{"compound": "rhombohedral Ag2MnSeO6", "space_group": "#146", "system": "spins parallel", "method": "BLYP", "maximum site-projected spin moment [Bohr magnetons]": 2.459}
{"compound": "cubic BaNi4InO7", "space_group": "#216", "system": "spins up-up-down-down", "method": "HSE06 hybrid DFT", "maximum site-projected spin moment [Bohr magnetons]": 1.756}
{"compound": "orthorhombic CsRb3Ni2O4", "space_group": "#38", "method": "DFT-LDA", "maximum site-projected spin moment [Bohr magnetons]": 1.106}
{"compound": "tetragonal FeAsSiO", "space_group": "#99", "method": "GGA-PBEsol", "remark": "not the ground state; doubtful: two programs disagree under PBEsol", "maximum site-projected spin moment [Bohr magnetons]": 2.882}
{"compound": "MnTe2", "space_group": "P-3m1", "system": "Ti substituting for Mn, 1 in 9", "method": "HSE06 hybrid DFT", "maximum site-projected spin moment [Bohr magnetons]": 4.016}
{"compound": "monoclinic Mn2SnS6", "space_group": "#12", "system": "sheet, 1 layer", "method": "v2-sregTM", "maximum site-projected spin moment [Bohr magnetons]": 2.955}
{"compound": "alpha-oxygen", "system": "at 4.5 GPa", "method": "HSE06+D3", "maximum site-projected spin moment [Bohr magnetons]": 0.831}
{"compound": "triclinic BiTaO4 (bismuth tantalate)", "space_group": "#2", "system": "Cr dopant on a Bi site (site 1 of 2), 1 in 4", "method": "PBEsol+U", "remark": "doubtful: differences from other cells or methods may come from unequal k-meshes, smearings or other settings", "maximum site-projected spin moment [Bohr magnetons]": 2.991}
{"compound": "CrTe2I", "space_group": "C2/m", "system": "sheet, 2 layers", "method": "HSE06+D3(BJ)", "maximum site-projected spin moment [Bohr magnetons]": 3.432}
{"compound": "tetragonal NdTeCl", "space_group": "#129", "system": "(001) facet, 8.0 Å film", "method": "v2-sregTM", "maximum site-projected spin moment [Bohr magnetons]": 2.891}
{"compound": "tetragonal RbLiTe", "space_group": "#129", "system": "neutral H interstitial, 48-atom cell", "method": "HSE06 hybrid DFT", "remark": "doubtful", "maximum site-projected spin moment [Bohr magnetons]": 0.644}
{"compound": "Mg3MnO4", "space_group": "Cmmm", "method": "HSE06 hybrid DFT", "remark": "not the ground state", "maximum site-projected spin moment [Bohr magnetons]": 4.401}
{"compound": "cubic HoOH", "space_group": "#216", "method": "PBE0", "maximum site-projected spin moment [Bohr magnetons]": 3.934}
{"compound": "cubic lanthanum cobalt oxide", "space_group": "#221", "method": "GGA-PBEsol", "remark": "doubtful", "maximum site-projected spin moment [Bohr magnetons]": 1.370}
{"compound": "wurtzite MnTe", "space_group": "P63mc", "system": "+2% biaxial strain in the (10-10) plane", "method": "LAK", "remark": "not the ground state", "maximum site-projected spin moment [Bohr magnetons]": 4.456, "measured": "unstrained MnTe (NiAs type, P63/mmc): ordered moment = 5 μB (for Mn)"}
{"compound": "MgMnTeO6", "space_group": "P312", "system": "at 8 GPa", "method": "mTASK", "remark": "not the ground state", "maximum site-projected spin moment [Bohr magnetons]": 3.065}
{"compound": "FeSb2F8", "space_group": "C2/m", "method": "HSE06 hybrid DFT", "maximum site-projected spin moment [Bohr magnetons]": 3.632}
{"compound": "tetragonal K2MnCl5Br", "space_group": "#107", "method": "r2SCAN meta-GGA", "maximum site-projected spin moment [Bohr magnetons]": 3.037}
{"compound": "trigonal TiW2CrN4", "space_group": "#156", "system": "P3m1 order with 4% unlike pairs", "method": "HSE06 hybrid DFT", "maximum site-projected spin moment [Bohr magnetons]": 2.961}
{"compound": "rhombohedral LaCuF6", "space_group": "#166", "system": "on the lattice of AcCuF6", "method": "r²SCANh", "maximum site-projected spin moment [Bohr magnetons]": 1.206}
{"compound": "monoclinic CuP2MoSe6", "space_group": "#5", "method": "optPBE-vdW", "maximum site-projected spin moment [Bohr magnetons]": 2.164}
{"compound": "ZnRhF6", "space_group": "R-3", "system": "+1.6% biaxial strain in the (0001) plane", "method": "HSE06 hybrid DFT", "maximum site-projected spin moment [Bohr magnetons]": 0.796}